Computed values

Formula; Symmetry; Method; Average Bader charge of Ti [e]; Average Bader charge of Fe [e]; Average Bader charge of Si [e]
Fe3Ti2Si4; Cmce, No. 64; DFT (r2SCAN); 1.40; -0.53; -0.31